DFT results

compound & symmetry & method & formation energy relative to the convex hull [meV/atom] & E_coh [eV atom⁻¹] & DOS at the Fermi level [per eV per atom] & bare Sommerfeld coefficient [mJ/(mol K²)] & density ρ [g/cm³] \\
\hline
Rh6Zn5B & Immm & DFT (r2SCAN) & 83 & 4.22 & 0.43 & 12.2 & 10.39 \\
Y2Ni2Cu & C2/c & DFT (r2SCAN) & 17 & 4.61 & 0.69 & 8.15 & 6.70 \\